crystal	space group	theory	result
ordered In₀.₂₅Al₀.₇₅P₀.₅Sb₀.₅	C2, No. 5	MACE-MPA-0 (machine-learned potential)	unit cell volume (16 atoms) 415.7 Å³
ZrN	P63/mmc	GGA-PBE	volume of the unit cell 48.54 Å³; number of atoms in the cell 4